Simulation summary

Calculations on tetragonal Ag2 Mg1 S4 Si1 (#82) with WC yield a unit cell volume of 344.1 Å³ and a number of atoms in the cell of 16. With PET-OMat-S (machine-learned potential), we obtain for orthorhombic Al5 Zn1 (#51) a unit cell volume (12 atoms) of 197.2 Å³ and a volume per atom of 16.43 Å³. Calculations on MgHgSnPbP4 (I-4) with PET-MAD-S 1.6 (machine-learned potential) yield a unit cell volume (Z = 2) of 416.3 Å³. Calculations on iron triantimonide skutterudite with GGA-PBE yield a unit cell volume (Z = 8) of 774.4 Å³. With r2SCAN+SOC, we obtain for tetragonal Au1 Pd2 Sn1 (#123) a unit cell volume of 134.9 Å³, a number of formula units Z of 2 and a volume per atom of 16.86 Å³. With r²SCAN, we obtain for tetragonal Fe1 Ga2 Hf2 (#127) a unit cell volume (10 atoms) of 169.7 Å³. Calculations on trigonal Ba2 H6 Mg1 (#164) with r²SCAN yield a unit cell volume (Z = 1) of 126.8 Å³. With r2SCAN+rVV10, we obtain for monoclinic KCmSiS4 (#4) a unit cell volume of 344.8 Å³ and a number of atoms in the cell of 14.